Compound; Symmetry; System; Functional; Result; expt.
Cd3ZnSe4; R3m, No. 160; at p = 4 GPa; HSE06; theoretical smallest direct gap 1.706 eV; -
tetragonal barium tungsten oxide; -; -3.6% uniaxial deformation along [001], cell otherwise fixed; r2SCAN; theoretical smallest direct gap 5.129 eV; -
Au3TaSe4; P-43m, No. 215; -; r2SCAN; theoretical smallest direct gap 1.154 eV; -
Ca3SeC3; Cmmm; +1.5% uniaxial strain along [010]; MS1; theoretical smallest direct gap 0.714 eV; -
plumboselite (Pb3SeO5); Cmc2_1, No. 36; ultrathin sheet, 1-layer; r2SCAN; theoretical smallest direct gap 3.605 eV; -
SnZn7S7Se; P3m1, No. 156; -; PBEsol+D3(BJ); theoretical smallest direct gap 0.830 eV; -
BaCaOSe; P6_3mc, No. 186; -; LC-ωPBE; "theoretical smallest direct gap 8.674 eV; shear modulus (Hill average) 19.99 GPa; Young's modulus (Hill average) 52.65 GPa; elastic constant C11 71.55 GPa; elastic constant C12 35.66 GPa; elastic constant C13 37.72 GPa"; -
SnGe3SeTe3; Pm, No. 6; -0.5% (001) biaxial strain; r2SCAN+rVV10; theoretical smallest direct gap 0.604 eV; -
IrTeBr; P3m1, No. 156; -; r2SCAN0; theoretical smallest direct gap 3.160 eV; -
PbMgZnSe3; P3m1, No. 156; at the lattice parameters of PbCdZnSe3; HSE06; theoretical smallest direct gap 2.139 eV; -
CdAlSbTe; R3m; -; HSE12; theoretical smallest direct gap 2.003 eV; -
In2O3 (indium sesquioxide); C2/m, No. 12; at p = 2 GPa; HSE06; theoretical smallest direct gap 2.247 eV; In2O3 (cubic, Ia-3) at ambient pressure: band gap = 2.8 eV (direct)
In5GaP5Sb; Pmm2, No. 25; -; B3LYP; theoretical smallest direct gap 1.040 eV; -
Sn3Ge2Si7; P3m1, No. 156; ε_biax = +2% in the (11-20) plane, all other strains zero; HISS+SOC; theoretical smallest direct gap 0.709 eV; -
alpha-zinc pyrovanadate; C2/c, No. 15; [010]–[100] shear strain: +0.75%; HSE06; theoretical smallest direct gap 4.146 eV; -
HfSn2S3Se3; R3, No. 146; ultrathin sheet, 3 ML; r2SCAN+D3(BJ); theoretical smallest direct gap 0.935 eV; -